Crystal, Symmetry, Method, Result
magnesium beryllium selenide Mg19BeSe20, "P3m1, No. 156", r2SCAN+rVV10, conventional cell volume (Z = 1) 806.4 Å³
magnesium mercury zinc selenide MgHgZn2Se4, "I-4, No. 82", r2SCAN+rVV10, unit cell volume 397.0 Å³; number of atoms in the cell 16
Rh4AgLi intermetallic, "Pmmm, No. 47", r²SCAN, cell volume V 84.05 Å³; number of atoms in the cell 6
thallium bismuth sulfide TlBiS2, "R3m, No. 160", optB86b-vdW, volume of the conventional unit cell (hexagonal axes) 326.0 Å³; number of atoms in the cell 12; volume per atom 27.17 Å³